Computed values

| Formula | Space group | Case | Functional | Remark | Result |
|---|---|---|---|---|---|
| AsAu2P2 | C2/m | holes | HSE06 + spin-orbit coupling | - | Seebeck coefficient at 600 K (doping 1e+18 per cm³) -25 μV/K; Seebeck coefficient at 600 K (doping 1e+19 per cm³) 23 μV/K; Seebeck coefficient at 600 K (doping 1e+20 per cm³) 136 μV/K; Seebeck coefficient at 600 K (doping 1e+21 per cm³) 49 μV/K |
| Ca2Hf3O8 | C2/m | electron carriers | HSE06 + spin-orbit coupling | - | Seebeck coefficient at 600 K (doping 1e+18 per cm³) -605 μV/K; Seebeck coefficient at 600 K (doping 1e+19 per cm³) -408 μV/K; Seebeck coefficient at 600 K (doping 1e+20 per cm³) -220 μV/K; Seebeck coefficient at 600 K (doping 1e+21 per cm³) -95 μV/K |
| AlCCl4CuO | P-1 | electron carriers | HSE06 + spin-orbit coupling | The electrons are so heavy that they may hop rather than move in bands, which the calculation assumes | Seebeck coefficient at 600 K (doping 1e+18 per cm³) -818 μV/K; Seebeck coefficient at 600 K (doping 1e+19 per cm³) -619 μV/K; Seebeck coefficient at 600 K (doping 1e+20 per cm³) -421 μV/K; Seebeck coefficient at 600 K (doping 1e+21 per cm³) -222 μV/K |
| MgTe4Zn3 | I-42m | holes | r2SCAN + spin-orbit coupling | - | Seebeck coefficient at 600 K (doping 1e+18 per cm³) 573 μV/K; Seebeck coefficient at 600 K (doping 1e+19 per cm³) 376 μV/K; Seebeck coefficient at 600 K (doping 1e+20 per cm³) 190 μV/K; Seebeck coefficient at 600 K (doping 1e+21 per cm³) 66 μV/K |
| LaO6SbSr2 | P21/c | electron carriers | HSE06 + spin-orbit coupling | - | Seebeck coefficient at 600 K (doping 1e+18 per cm³) -583 μV/K; Seebeck coefficient at 600 K (doping 1e+19 per cm³) -387 μV/K; Seebeck coefficient at 600 K (doping 1e+20 per cm³) -207 μV/K; Seebeck coefficient at 600 K (doping 1e+21 per cm³) -88 μV/K |
| N6Sr | Fddd | electron carriers | r2SCAN + spin-orbit coupling | - | Seebeck coefficient at 600 K (doping 1e+18 per cm³) -583 μV/K; Seebeck coefficient at 600 K (doping 1e+19 per cm³) -386 μV/K; Seebeck coefficient at 600 K (doping 1e+20 per cm³) -198 μV/K; Seebeck coefficient at 600 K (doping 1e+21 per cm³) -68 μV/K |
| La2O9Ti3 | C2/m | electron carriers | r2SCAN + spin-orbit coupling | - | Seebeck coefficient at 600 K (doping 1e+18 per cm³) -642 μV/K; Seebeck coefficient at 600 K (doping 1e+19 per cm³) -444 μV/K; Seebeck coefficient at 600 K (doping 1e+20 per cm³) -250 μV/K; Seebeck coefficient at 600 K (doping 1e+21 per cm³) -76 μV/K |
| Br3In | C2/m | holes | HSE06 + spin-orbit coupling | - | Seebeck coefficient at 600 K (doping 1e+18 per cm³) 801 μV/K; Seebeck coefficient at 600 K (doping 1e+19 per cm³) 603 μV/K; Seebeck coefficient at 600 K (doping 1e+20 per cm³) 404 μV/K; Seebeck coefficient at 600 K (doping 1e+21 per cm³) 207 μV/K |
| Se4SnTe | P2/m | electron carriers | HSE06 + spin-orbit coupling | - | Seebeck coefficient at 600 K (doping 1e+18 per cm³) 0 μV/K; Seebeck coefficient at 600 K (doping 1e+19 per cm³) -148 μV/K; Seebeck coefficient at 600 K (doping 1e+20 per cm³) -101 μV/K |
| cubic double perovskite Ba2O6TaY | - | holes | r2SCAN + spin-orbit coupling | - | Seebeck coefficient at 600 K (doping 1e+18 per cm³) 822 μV/K; Seebeck coefficient at 600 K (doping 1e+19 per cm³) 623 μV/K; Seebeck coefficient at 600 K (doping 1e+20 per cm³) 425 μV/K; Seebeck coefficient at 600 K (doping 1e+21 per cm³) 228 μV/K |
| O2Sc2Se | P63/mmc | holes | r2SCAN + spin-orbit coupling | - | Seebeck coefficient at 600 K (doping 1e+18 per cm³) 563 μV/K; Seebeck coefficient at 600 K (doping 1e+19 per cm³) 366 μV/K; Seebeck coefficient at 600 K (doping 1e+20 per cm³) 185 μV/K; Seebeck coefficient at 600 K (doping 1e+21 per cm³) 75 μV/K |
| CaH6IrNa | F-43m | electron carriers | r2SCAN + spin-orbit coupling | - | Seebeck coefficient at 600 K (doping 1e+18 per cm³) -599 μV/K; Seebeck coefficient at 600 K (doping 1e+19 per cm³) -401 μV/K; Seebeck coefficient at 600 K (doping 1e+20 per cm³) -211 μV/K; Seebeck coefficient at 600 K (doping 1e+21 per cm³) -68 μV/K |
| AlB2-type MgB2 | P6/mmm | electrons | r2SCAN + spin-orbit coupling | The undoped crystal's own electrons and holes change the coefficient by 10 μV/K or more up to 10²¹ per cm³ at 300 K, up to 10²¹ at 600 K and up to 10²¹ at 900 K, and the second set's often at heavier doping and lower temperature too. Those values, of which some even have their sign reversed, hang on the overlap, and on giving electrons and holes the same relaxation time. r2SCAN can close a real gap. HSE06 gives these bands no gap | Seebeck coefficient at 600 K (doping 1e+18 per cm³) 5 μV/K; Seebeck coefficient at 600 K (doping 1e+19 per cm³) 5 μV/K; Seebeck coefficient at 600 K (doping 1e+20 per cm³) 5 μV/K; Seebeck coefficient at 600 K (doping 1e+21 per cm³) 6 μV/K |
| Cu2S3Si | Cmc21 | holes | HSE06 + spin-orbit coupling | - | Seebeck coefficient at 600 K (doping 1e+18 per cm³) 626 μV/K; Seebeck coefficient at 600 K (doping 1e+19 per cm³) 428 μV/K; Seebeck coefficient at 600 K (doping 1e+20 per cm³) 241 μV/K; Seebeck coefficient at 600 K (doping 1e+21 per cm³) 110 μV/K |
| F4Pt | Fdd2 | electron carriers | HSE06 + spin-orbit coupling | The electrons are so heavy that they may hop rather than move in bands, which the calculation assumes | Seebeck coefficient at 600 K (doping 1e+18 per cm³) -832 μV/K; Seebeck coefficient at 600 K (doping 1e+19 per cm³) -634 μV/K; Seebeck coefficient at 600 K (doping 1e+20 per cm³) -435 μV/K; Seebeck coefficient at 600 K (doping 1e+21 per cm³) -234 μV/K |
| KAl(BH4)4 | Fddd | holes | r2SCAN + spin-orbit coupling | - | Seebeck coefficient at 600 K (doping 1e+18 per cm³) 782 μV/K; Seebeck coefficient at 600 K (doping 1e+19 per cm³) 584 μV/K; Seebeck coefficient at 600 K (doping 1e+20 per cm³) 386 μV/K; Seebeck coefficient at 600 K (doping 1e+21 per cm³) 192 μV/K |